DFT-HSE06 run on 4H-SiC, substitutional Be impurity at the Si site adjacent to a substitutional S impurity at the C site finished: pair binding energy for p-type limit, EF = Ev (> 0 is attractive) = 1.82 eV, pair binding energy for EF = Ev + Eg/2 (> 0 is attractive) = 3.29 eV, pair binding energy for n-type limit, EF = Ec (> 0 is attractive) = 2.35 eV, pair binding energy for neutral pair from neutral constituents (> 0 is attractive) = 7.15 eV
DFT-HSE06 run on diamond cubic Si in Fd-3m, Te on Si's site next to interstitial Cl finished: pair binding energy for Te_Si[0] + Clᵢ[+1] -> (Te_Si–Clᵢ)[+1] (> 0 is attractive) = 1.17 eV